Simulation summary

## ordered PtSb0.5P1.5 (P2_1)
r²SCAN+rVV10 results
volume of the unit cell: 207.8 Å³
number of atoms in the cell: 12

## Sc3BiTe2 (C2/m)
r²SCAN+rVV10 results
volume of the unit cell (Z = 4): 616.6 Å³

## MgCd3Ge2Te3Se3 (R3m)
r²SCAN+rVV10 results
volume of the unit cell (hexagonal axes): 1026 Å³
number of atoms in the cell: 36

## Al2OsFeTa2 (Cmcm)
r2SCAN meta-GGA results
volume of the unit cell (24 atoms): 355.7 Å³
volume per atom: 14.82 Å³